Simulation summary

* monoclinic YPd6Cd5 (P2/m), (001) face: r2SCAN (remark: on (001), S next to Cd, H to Pd) DFT-r2SCAN energy of side-by-side H2S dissociation products -0.61 eV